Computed values

[r²SCAN] lithium silver tantalum selenide LiAg2TaSe4 (I-4), under uniaxial strain of -3% in the [100] direction (remark: doubtful): hole mass (harmonic mean over directions) = 0.899 m_e
[r²SCAN+SOC] holmium cesium selenide HoCsSe2 (R-3m): hole mass (harmonic mean over directions) = 0.416 m_e, largest spin moment on one atom = 3.760 μB, largest orbital moment on one atom, in size = 0.988 μB
[mTASK] InAl4AsP4 (Imm2): hole mass (harmonic mean over directions) = 0.435 m_e
[TASK] C20H14S2 (P21/c), at 1 GPa: hole mass (harmonic mean over directions) = 2.521 m_e
[r²SCAN+D3(BJ)-ATM] Cu2In2SeSTe2 (C2) (remark: doubtful: the gap is so narrow that the bands may be inverted): hole mass (harmonic mean over directions) = 0.334 m_e
[rSCAN] YSeCl (F-43m) (remark: doubtful): hole mass (harmonic mean over directions) = 0.705 m_e
[rSCAN] calcium lead chloride CaPbCl4 (C2/m) (remark: doubtful): hole mass (harmonic mean over directions) = 0.956 m_e
[r²SCAN+D3(BJ)] C4H16B5NO11 (P1), +0.75% biaxial strain parallel to (001) (remark: doubtful: the cell isn't fully relaxed): hole mass (harmonic mean over directions) = 8.063 m_e, energy relative to the unstrained cell = 0.131 meV/atom, mean in-plane stress, positive in tension = 0.179 GPa
[LDA] CoAsO4 (C2/m), 2D slab, 2-layer: hole mass (harmonic mean over directions) = 4.017 m_e
[GGA-PBEsol] Li2Al2SSe3 (C2): hole mass (harmonic mean over directions) = 0.595 m_e, shear modulus (Hill average) = 17.99 GPa, Young's modulus (Hill average) = 47.13 GPa, Poisson's ratio (Hill average) = 0.310, longitudinal speed of sound in a polycrystal = 4.540 km/s
[GGA-PBEsol] Ga3Al3Sb2PAs3 (Cm), +3% uniaxial strain along [100]: hole mass (harmonic mean over directions) = 0.144 m_e, energy relative to the unstrained cell = 6.641 meV/atom, uniaxial stress, positive in tension = 2.990 GPa
[r²SCAN-L] B7NP6 (I-4m2), (001) in-plane biaxial strain of +3%, no out-of-plane cell relaxation: hole mass (harmonic mean over directions) = 0.322 m_e
[r²SCAN] rubidium scandium sulfide RbScS2 (R3m) (remark: doubtful): hole mass (harmonic mean over directions) = 0.590 m_e
[r²SCAN] Ba2PdTe (R-3m): hole mass (harmonic mean over directions) = 0.259 m_e, shear modulus (Hill average) = 15.91 GPa, Young's modulus (Hill average) = 40.49 GPa, elastic constant C11 = 49.03 GPa, elastic constant C12 = 17.66 GPa
[SCAN] potassium gallium iodide K4GaI5 (I4): hole mass (harmonic mean over directions) = 1.250 m_e
[GGA-PBEsol] BaSrS2O8 (P-3m1) (remark: doubtful): hole mass (harmonic mean over directions) = 2.706 m_e